Computed values

* Sc3ZnO (Cmcm): DFT-r2SCAN ħω_p 2.4 eV, Fermi velocity v_F (rms) 0.30 ×10⁶ m/s, spin-summed Fermi-level DOS 0.41 per eV per atom, total e–ph coupling constant 0.22, λ_tr 0.27, phonon energy at which the cumulative transport electron-phonon coupling reaches half its total 19 meV